When n-type carriers in Cd(H2PO3)2·H2O (P-1) is calculated with r2SCAN + spin-orbit coupling, the Seebeck coefficient at 300 K and a carrier concentration of 1e+18 cm⁻³ is -610 uV/K, the Seebeck coefficient at 300 K and a carrier concentration of 1e+19 cm⁻³ is -412 uV/K, the Seebeck coefficient at 300 K and a carrier concentration of 1e+20 cm⁻³ is -218 uV/K and the Seebeck coefficient at 300 K and a carrier concentration of 1e+21 cm⁻³ is -51 uV/K.

We ran r2SCAN + spin-orbit coupling on holes in the valence band of GaZn2AgO4 (I-42m) (remark: The undoped crystal's own electrons and holes change the coefficient by 10 μV/K or more up to 10¹⁹ per cm³ at 600 K and up to 10²⁰ at 900 K, and the second set's often at heavier doping and lower temperature too. Those values, of which some even have their sign reversed, hang on the gap, and on giving electrons and holes the same relaxation time. r2SCAN usually makes a gap too narrow. HSE06 gives these bands a gap of 1.60 eV) and found that its Seebeck coefficient at 300 K and a carrier concentration of 1e+18 cm⁻³ is 750 uV/K, its Seebeck coefficient at 300 K and a carrier concentration of 1e+19 cm⁻³ is 554 uV/K, its Seebeck coefficient at 300 K and a carrier concentration of 1e+20 cm⁻³ is 358 uV/K and its Seebeck coefficient at 300 K and a carrier concentration of 1e+21 cm⁻³ is 179 uV/K.

When n-type carriers in NbSr2O3N (Cmcm) is calculated with HSE06 + spin-orbit coupling, the Seebeck coefficient at 300 K and a carrier concentration of 1e+18 cm⁻³ is -479 uV/K, the Seebeck coefficient at 300 K and a carrier concentration of 1e+19 cm⁻³ is -281 uV/K and the Seebeck coefficient at 300 K and a carrier concentration of 1e+20 cm⁻³ is -92 uV/K.

We ran r2SCAN + spin-orbit coupling on n-type carriers in orthorhombic praseodymium borate and found that its Seebeck coefficient at 300 K and a carrier concentration of 1e+18 cm⁻³ is -656 uV/K, its Seebeck coefficient at 300 K and a carrier concentration of 1e+19 cm⁻³ is -458 uV/K, its Seebeck coefficient at 300 K and a carrier concentration of 1e+20 cm⁻³ is -265 uV/K and its Seebeck coefficient at 300 K and a carrier concentration of 1e+21 cm⁻³ is -97 uV/K.

We ran HSE06 + spin-orbit coupling on n-type carriers in BaSr2As2O8 (R-3m) and found that its Seebeck coefficient at 300 K and a carrier concentration of 1e+18 cm⁻³ is -377 uV/K, its Seebeck coefficient at 300 K and a carrier concentration of 1e+19 cm⁻³ is -189 uV/K and its Seebeck coefficient at 300 K and a carrier concentration of 1e+20 cm⁻³ is -57 uV/K.

We ran r2SCAN + spin-orbit coupling on n-type carriers in C24H20BRb (rubidium tetraphenylborate) (I-42m) and found that its Seebeck coefficient at 300 K and a carrier concentration of 1e+18 cm⁻³ is -655 uV/K, its Seebeck coefficient at 300 K and a carrier concentration of 1e+19 cm⁻³ is -457 uV/K, its Seebeck coefficient at 300 K and a carrier concentration of 1e+20 cm⁻³ is -262 uV/K and its Seebeck coefficient at 300 K and a carrier concentration of 1e+21 cm⁻³ is -82 uV/K.

When electrons in SbS2 (C2/m) is calculated with r2SCAN + spin-orbit coupling, the Seebeck coefficient at 300 K and a carrier concentration of 1e+18 cm⁻³ is -536 uV/K, the Seebeck coefficient at 300 K and a carrier concentration of 1e+19 cm⁻³ is -339 uV/K, the Seebeck coefficient at 300 K and a carrier concentration of 1e+20 cm⁻³ is -146 uV/K and the Seebeck coefficient at 300 K and a carrier concentration of 1e+21 cm⁻³ is -37 uV/K.

When holes in the valence band of Bi2Te3 (bismuth telluride) (Fmm2) is calculated with HSE06 + spin-orbit coupling, the Seebeck coefficient at 300 K and a carrier concentration of 1e+18 cm⁻³ is 172 uV/K, the Seebeck coefficient at 300 K and a carrier concentration of 1e+19 cm⁻³ is 338 uV/K, the Seebeck coefficient at 300 K and a carrier concentration of 1e+20 cm⁻³ is 168 uV/K and the Seebeck coefficient at 300 K and a carrier concentration of 1e+21 cm⁻³ is 39 uV/K.